DFT results

compound	space group	system	method	remark	result
Na3Sn2Cl7	Cmc2_1	-	r²SCAN+rVV10	-	E_hull 43 meV/atom; atomisation energy per atom 3.27 eV per atom; calculated density 2.98 g/cm3; E_form (SOC) -1.638 eV per atom
Ca26ThC27Se9	P-6m2	carriers: holes	HSE06 with spin-orbit coupling where it matters, averaged at 300 K, over all directions	-	average effective mass of holes with the HSE06 hybrid functional 1.54 m₀
Sc4PdAu2Ga	R-3m	neutral Pd-on-Sc antisite (14-fold site), 32-atom cell	DFT-PBEsol	-	DOS near EF (about ±0.4 eV) 0.664 states/eV per atom
X2 phase Y2SiO5	-	Y self-interstitial	hybrid DFT (HSE06)	further charges may be stable	ZPL for capture of a valence-band hole (initial charge state +2) 5.12 eV; lattice reorganization energy λ (h⁺ capture, initial q = +2) 1.80 eV; Eem (radiative h⁺ capture, initial charge +2) 3.32 eV; full width at half maximum of the emission band at room temperature for hole capture at charge +2 0.81 eV
CaSb4Te7	P-3m1	-	r²SCAN+rVV10 shifted to the HSE06 gap	-	calculated absorption onset energy minus bandgap 0.14 eV; optical absorption edge at 10 μm⁻¹ (direct transitions only) 1.10 eV; direct optical absorption coefficient α at λ = 589 nm 73 per μm; ideal solar cell efficiency for a 0.5 μm thick absorber with direct absorption only 18.1 %
cubic ZnS(110) grown on tetragonal PbTiO3(100)	-	-	r²SCAN+rVV10 with HSE06 band edges	-	valence band offset Ev(ZnS) − Ev(PbTiO3) 0.57 eV; conduction band offset Ec(ZnS) − Ec(PbTiO3) 1.11 eV
Ca2GeO4	P2_1/c	-	rigid-ion Morse (force field)	without LO-TO splitting	highest-frequency Γ mode without LO–TO splitting 892 cm^-1
CaZrP2O8	C2/m	-	DFT (r2SCAN)	-	lowest optical phonon frequency at Γ (imaginary shown as negative) 37.44 cm^-1; ε∞ (isotropic average) 2.967; long-wavelength index of refraction (isotropic average) 1.723
Hg0.6875Cd0.3125Te/Hg0.375Cd0.625Se0.625Te0.375 on CdTe(110)	-	-	HSE06 + SOC	-	conduction band offset Ec(Hg0.375Cd0.625Se0.625Te0.375) − Ec(Hg0.6875Cd0.3125Te) -0.198 eV; valence band offset Ev(Hg0.6875Cd0.3125Te) − Ev(Hg0.375Cd0.625Se0.625Te0.375) 0.349 eV; calculated Eg(Hg0.6875Cd0.3125Te) 0.107 eV; calculated Eg(Hg0.375Cd0.625Se0.625Te0.375) 0.258 eV
TiTa5C4	C2/m	-	DFT (r2SCAN)	-	C44 141 GPa; C55 112 GPa; C66 134 GPa; C15 -3.6 GPa; C25 2.8 GPa; C35 16.2 GPa
Sc4PAsSb2	P2/m	Te substituting for As, 1 in 4	SCAN+rVV10	-	DOS near EF (about ±0.4 eV) 0.217 states/eV per atom
Nb2Cu3Al	P63/mmc	-	DFT (r2SCAN)	-	DOS near EF (about ±0.4 eV) 0.774 states/eV per atom; spin polarization ratio near the Fermi energy -41.23 %; maximum local spin moment 0.530 Bohr magnetons